First-principles data

formula, space group, case, method, remark, result
ZrS₂, R3̄m, at 0.5 GPa, HSE06+D3(BJ), -, lowest q = 0 optical phonon frequency ν_opt (minus sign if imaginary) 174.9 1/cm
Ti₁₀GeSb₆, P3̄1m, -, DFT (r2SCAN), -, distance between the nearest titanium and germanium atoms 2.54 angstrom; Ti–Ti nearest-neighbor distance 2.75 angstrom; distance between the nearest titanium and antimony atoms 2.77 angstrom
CuCoMnO₄, C222₁, -, r2SCAN+U, -, distance between the nearest manganese and oxygen atoms 1.86 angstrom; distance between the nearest cobalt and oxygen atoms 1.94 angstrom; distance between the nearest copper and oxygen atoms 1.96 angstrom
GdHoAg₂O₄, P3̄m1, -, hybrid DFT (HSE06), 4f levels left out, theoretical smallest valence-to-conduction band separation at the same k-point 3.87 eV
TiNb2Cu, P4mm, "neutral Ti-on-Nb antisite (next to 2 Cu, 8 Nb and 4 Ti), 32-atom cell", DFT (PBEsol), -, mean density of states in a window of roughly ±0.4 eV centred on EF 1.043 states/eV per atom
AgInSeS, Cc, -, r2SCAN and r2SCAN+rVV10, -, static k value 10.5
chalcopyrite MgSiP₂, -, p-type carriers, HSE06 + spin-orbit coupling, -, maximum PF/τ at room temperature with a Seebeck coefficient of at least 100 μV/K in magnitude 29 ×10¹⁰ W/(m K² s)
MoFe₂B₄, Immm, "neutral missing Mo atom (v_Mo), μ_Mo at the Mo-rich limit", DFT (r2SCAN), -, formation energy before geometry optimization 1.93 eV; net moment change 0.0 μB
CsCuFeF₆, P1̄, -, r2SCAN+U, -, formation energy relative to the convex hull 0.0 meV atom⁻¹; volumetric mass density 4.32 g/cm^3
RaPb₃Se₄, Cmmm, -, r2SCAN+rVV10, -, "a-axis hole mass mh,a 0.38 m₀; hole effective mass along the b axis 0.52 m₀; hole effective mass along [001] 0.65 m₀"
La₂Cu₂O₂TeS, P4mm, -, DFT (r2SCAN), -, formation energy relative to the convex hull 25 meV atom⁻¹; E_coh 5.48 eV atom⁻¹; volumetric mass density 6.62 g/cm^3; ΔEf with SOC -2.163 eV atom⁻¹
VMn₂B₄, Immm, -, "r2SCAN+DMFT at 600 K with a fixed double counting, paramagnetic", -, gap in the paramagnetic DMFT spectral function 0.0 eV; highest DMFT-calculated instantaneous local moment along the quantization axis 2.25 μB; long-time local moment from DMFT 1.32 μB